Computed values

Within DFT (r2SCAN), the yttrium iridium boride Y₃Ir₅B₂ in P4/mbm is found to have a ΔE_hull of 62 meV atom⁻¹, an energy of cohesion of 6.83 eV/atom, an electronic DOS g(E_F) of 0.23 per eV per atom, an unenhanced Sommerfeld coefficient γ of 5.5 mJ/(mol K²), a ρ of 13.16 g/cm³ and an energy of formation including the spin-orbit interaction of -0.773 eV/atom.

Cr₃Pd₁₂Au intermetallic in P4/mmm was studied in DFT (r2SCAN), where its ΔE_hull equals 1 meV atom⁻¹, its energy of cohesion equals 4.08 eV/atom, its electronic DOS g(E_F) equals 1.36 per eV per atom, its unenhanced Sommerfeld coefficient γ equals 51.4 mJ/(mol K²), its ρ equals 11.32 g/cm³ and its energy of formation including the spin-orbit interaction equals -0.138 eV/atom.

CrPt₆Au intermetallic in P4/mmm was studied in DFT (r2SCAN), where its ΔE_hull equals 23 meV atom⁻¹, its energy of cohesion equals 5.28 eV/atom, its electronic DOS g(E_F) equals 1.01 per eV per atom, its unenhanced Sommerfeld coefficient γ equals 19.12 mJ/(mol K²), its ρ equals 19.26 g/cm³ and its energy of formation including the spin-orbit interaction equals -0.151 eV/atom.

Within DFT (r2SCAN), SrMgNi₄ intermetallic in F-43m is found to have a ΔE_hull of 121 meV atom⁻¹, an energy of cohesion of 3.67 eV/atom, an electronic DOS g(E_F) of 0.70 per eV per atom, an unenhanced Sommerfeld coefficient γ of 9.84 mJ/(mol K²) and a ρ of 6.46 g/cm³.

Within DFT (r2SCAN), TaPd₁₂Ga₃ intermetallic in P4/mmm is found to have a ΔE_hull of 29 meV atom⁻¹, an energy of cohesion of 4.60 eV/atom, an electronic DOS g(E_F) of 0.53 per eV per atom, an unenhanced Sommerfeld coefficient γ of 20.2 mJ/(mol K²), a ρ of 11.67 g/cm³ and an energy of formation including the spin-orbit interaction of -0.494 eV/atom.

CoNi₅Pt₂ intermetallic in C2/m was studied in DFT (r2SCAN), where its ΔE_hull equals 25 meV atom⁻¹, its energy of cohesion equals 4.99 eV/atom, its electronic DOS g(E_F) equals 1.00 per eV per atom, its unenhanced Sommerfeld coefficient γ equals 18.96 mJ/(mol K²), its ρ equals 12.92 g/cm³ and its energy of formation including the spin-orbit interaction equals -0.070 eV/atom.

Within DFT (r2SCAN), the scandium indium sulfide ScIn₂S₄ in Imma is found to have a ΔE_hull of 83 meV atom⁻¹, an energy of cohesion of 4.13 eV/atom, an electronic DOS g(E_F) of 0.40 per eV per atom, an unenhanced Sommerfeld coefficient γ of 6.58 mJ/(mol K²) and a ρ of 4.09 g/cm³.

Within DFT (r2SCAN), the americium magnesium phosphide AmMg₃P₃ in P6₃/mmc is found to have a ΔE_hull of 35 meV atom⁻¹, an energy of cohesion of 3.46 eV/atom, an electronic DOS g(E_F) of 0.43 per eV per atom, an unenhanced Sommerfeld coefficient γ of 7.14 mJ/(mol K²), a ρ of 4.30 g/cm³ and an energy of formation including the spin-orbit interaction of -0.968 eV/atom.

Ca₂ZnSn intermetallic in P2₁/m was studied in DFT (r2SCAN), where its ΔE_hull equals 47 meV atom⁻¹, its energy of cohesion equals 2.80 eV/atom, its electronic DOS g(E_F) equals 0.06 per eV per atom, its unenhanced Sommerfeld coefficient γ equals 0.52 mJ/(mol K²), its ρ equals 3.95 g/cm³ and its energy of formation including the spin-orbit interaction equals -0.572 eV/atom.

Ti₂Pt₂GaAl intermetallic in P-6m2 was studied in DFT (r2SCAN), where its ΔE_hull equals 13 meV atom⁻¹, its energy of cohesion equals 5.47 eV/atom, its electronic DOS g(E_F) equals 0.41 per eV per atom, its unenhanced Sommerfeld coefficient γ equals 5.82 mJ/(mol K²), its ρ equals 10.54 g/cm³ and its energy of formation including the spin-orbit interaction equals -0.931 eV/atom.

Within DFT (r2SCAN), As2 Hf6 S1 in C2/m is found to have a ΔE_hull of 66 meV atom⁻¹, an energy of cohesion of 6.14 eV/atom, an electronic DOS g(E_F) of 0.63 per eV per atom, an unenhanced Sommerfeld coefficient γ of 13.32 mJ/(mol K²), a ρ of 12.01 g/cm³ and an energy of formation including the spin-orbit interaction of -0.933 eV/atom.

Within DFT (r2SCAN), Y₂HfZn₆ intermetallic in P6/mmm is found to have a ΔE_hull of 42 meV atom⁻¹, an energy of cohesion of 2.96 eV/atom, an electronic DOS g(E_F) of 0.51 per eV per atom, an unenhanced Sommerfeld coefficient γ of 10.89 mJ/(mol K²), a ρ of 7.42 g/cm³ and an energy of formation including the spin-orbit interaction of -0.356 eV/atom.

Within DFT (r2SCAN), the calcium copper aluminum silicide CaCuAlSi₂ in I-4m2 is found to have a ΔE_hull of 33 meV atom⁻¹, an energy of cohesion of 4.15 eV/atom, an electronic DOS g(E_F) of 0.24 per eV per atom, an unenhanced Sommerfeld coefficient γ of 2.85 mJ/(mol K²) and a ρ of 3.58 g/cm³.

the zirconium manganese telluride Zr₆MnTe₂ in P-62m was studied in DFT (r2SCAN), where its ΔE_hull equals 0.0 meV atom⁻¹, its energy of cohesion equals 5.20 eV/atom, its electronic DOS g(E_F) equals 0.59 per eV per atom, its unenhanced Sommerfeld coefficient γ equals 12.42 mJ/(mol K²), its ρ equals 7.32 g/cm³ and its energy of formation including the spin-orbit interaction equals -0.542 eV/atom.

Within DFT (r2SCAN), the lanthanum cobalt iridium phosphide LaCoIrP₂ in I-4m2 is found to have a ΔE_hull of 70 meV atom⁻¹, an energy of cohesion of 5.52 eV/atom, an electronic DOS g(E_F) of 0.55 per eV per atom, an unenhanced Sommerfeld coefficient γ of 6.45 mJ/(mol K²), a ρ of 8.78 g/cm³ and an energy of formation including the spin-orbit interaction of -1.007 eV/atom.

Within DFT (r2SCAN), the barium gold indium germanide Ba₂Au₃In₄Ge in P-4m2 is found to have a ΔE_hull of 29 meV atom⁻¹, an energy of cohesion of 3.38 eV/atom, an electronic DOS g(E_F) of 0.54 per eV per atom, an unenhanced Sommerfeld coefficient γ of 12.8 mJ/(mol K²), a ρ of 8.79 g/cm³ and an energy of formation including the spin-orbit interaction of -0.610 eV/atom.

the molybdenum nickel antimonide MoNi₁₂Sb₃ in P4/mmm was studied in DFT (r2SCAN), where its ΔE_hull equals 62 meV atom⁻¹, its energy of cohesion equals 4.37 eV/atom, its electronic DOS g(E_F) equals 0.83 per eV per atom, its unenhanced Sommerfeld coefficient γ equals 31.4 mJ/(mol K²), its ρ equals 9.78 g/cm³ and its energy of formation including the spin-orbit interaction equals -0.045 eV/atom.

Within DFT (r2SCAN), Sr2Pt4Sn3Bi in P-4m2 is found to have a ΔE_hull of 32 meV atom⁻¹, an energy of cohesion of 4.62 eV/atom, an electronic DOS g(E_F) of 0.45 per eV per atom, an unenhanced Sommerfeld coefficient γ of 10.7 mJ/(mol K²), a ρ of 10.58 g/cm³ and an energy of formation including the spin-orbit interaction of -0.734 eV/atom.

FeCo3Ga2 in P-3m1 was studied in DFT (r2SCAN), where its ΔE_hull equals 8 meV atom⁻¹, its energy of cohesion equals 4.31 eV/atom, its electronic DOS g(E_F) equals 0.25 per eV per atom, its unenhanced Sommerfeld coefficient γ equals 3.60 mJ/(mol K²) and its ρ equals 8.91 g/cm³.

ScMg₁₄Zr intermetallic in P4/mmm was studied in DFT (r2SCAN), where its ΔE_hull equals 31 meV atom⁻¹, its energy of cohesion equals 2.09 eV/atom, its electronic DOS g(E_F) equals 0.54 per eV per atom, its unenhanced Sommerfeld coefficient γ equals 20.5 mJ/(mol K²) and its ρ equals 2.21 g/cm³.

Sc₃MnCo₈ intermetallic in R3m was studied in DFT (r2SCAN), where its ΔE_hull equals 3 meV atom⁻¹, its energy of cohesion equals 4.68 eV/atom, its electronic DOS g(E_F) equals 1.06 per eV per atom, its unenhanced Sommerfeld coefficient γ equals 29.9 mJ/(mol K²) and its ρ equals 6.85 g/cm³.

Sr₈AgSn₂ intermetallic in C2/m was studied in DFT (r2SCAN), where its ΔE_hull equals 64 meV atom⁻¹, its energy of cohesion equals 2.56 eV/atom, its electronic DOS g(E_F) equals 0.36 per eV per atom, its unenhanced Sommerfeld coefficient γ equals 9.5 mJ/(mol K²), its ρ equals 3.91 g/cm³ and its energy of formation including the spin-orbit interaction equals -0.401 eV/atom.

Nb2Ni2In in P42/mnm was studied in DFT (r2SCAN), where its ΔE_hull equals 0.0 meV atom⁻¹, its energy of cohesion equals 5.17 eV/atom, its electronic DOS g(E_F) equals 0.58 per eV per atom, its unenhanced Sommerfeld coefficient γ equals 6.85 mJ/(mol K²) and its ρ equals 9.08 g/cm³.

Within DFT (r2SCAN), the lanthanum germanide La₄Ge₃ in I-43d is found to have a ΔE_hull of 0.0 meV atom⁻¹, an energy of cohesion of 4.88 eV/atom, an electronic DOS g(E_F) of 0.03 per eV per atom, an unenhanced Sommerfeld coefficient γ of 0.42 mJ/(mol K²) and a ρ of 6.20 g/cm³.

Within DFT (r2SCAN), Mg2Ag8Al in Immm is found to have a ΔE_hull of 62 meV atom⁻¹, an energy of cohesion of 2.78 eV/atom, an electronic DOS g(E_F) of 0.28 per eV per atom, an unenhanced Sommerfeld coefficient γ of 7.4 mJ/(mol K²) and a ρ of 8.00 g/cm³.

Within DFT (r2SCAN), the magnesium gold oxide MgAuO₂ in Cmmm is found to have a ΔE_hull of 66 meV atom⁻¹, an energy of cohesion of 4.20 eV/atom, an electronic DOS g(E_F) of 0.11 per eV per atom, an unenhanced Sommerfeld coefficient γ of 1.08 mJ/(mol K²), a ρ of 8.77 g/cm³ and an energy of formation including the spin-orbit interaction of -1.513 eV/atom.

SrLaPd₂ intermetallic in P2₁/m was studied in DFT (r2SCAN), where its ΔE_hull equals 0.0 meV atom⁻¹, its energy of cohesion equals 4.23 eV/atom, its electronic DOS g(E_F) equals 0.61 per eV per atom, its unenhanced Sommerfeld coefficient γ equals 5.72 mJ/(mol K²) and its ρ equals 6.86 g/cm³.

MoB2 in P63/mmc was studied in DFT (r2SCAN), where its ΔE_hull equals 0.0 meV atom⁻¹, its energy of cohesion equals 6.45 eV/atom, its electronic DOS g(E_F) equals 0.24 per eV per atom, its unenhanced Sommerfeld coefficient γ equals 1.68 mJ/(mol K²) and its ρ equals 7.13 g/cm³. In experiments on MoB2 (hexagonal, P6/mmm), the cohesive energy is 6.55 eV per atom (atomization energy from thermochemical data at 298 K). In experiments on MoB2 (phase not stated), the Sommerfeld coefficient is 3.39 mJ/(mol K²) and the density is 7.78 g/cm³ (X-ray density from lattice constants).

Au5 Ge1 Sb4 in I4/mmm was studied in DFT (r2SCAN), where its ΔE_hull equals 69 meV atom⁻¹, its energy of cohesion equals 3.09 eV/atom, its electronic DOS g(E_F) equals 0.46 per eV per atom, its unenhanced Sommerfeld coefficient γ equals 10.8 mJ/(mol K²), its ρ equals 11.39 g/cm³ and its energy of formation including the spin-orbit interaction equals 0.026 eV/atom.

Within DFT (r2SCAN), the scandium palladium arsenide ScPdAs in P-62m is found to have a ΔE_hull of 12 meV atom⁻¹, an energy of cohesion of 4.87 eV/atom, an electronic DOS g(E_F) of 0.13 per eV per atom, an unenhanced Sommerfeld coefficient γ of 0.96 mJ/(mol K²) and a ρ of 7.30 g/cm³.

the cesium protactinium oxide Cs₂Pa₃O₈ in C2/m was studied in DFT (r2SCAN), where its ΔE_hull equals 107 meV atom⁻¹, its energy of cohesion equals 6.64 eV/atom, its electronic DOS g(E_F) equals 0.49 per eV per atom, its unenhanced Sommerfeld coefficient γ equals 14.9 mJ/(mol K²), its ρ equals 6.21 g/cm³ and its energy of formation including the spin-orbit interaction equals -3.339 eV/atom.

N1 P3 Te4 Y8 in R-3m was studied in DFT (r2SCAN), where its ΔE_hull equals 88 meV atom⁻¹, its energy of cohesion equals 5.28 eV/atom, its electronic DOS g(E_F) equals 0.36 per eV per atom, its unenhanced Sommerfeld coefficient γ equals 13.6 mJ/(mol K²), its ρ equals 5.57 g/cm³ and its energy of formation including the spin-orbit interaction equals -1.712 eV/atom.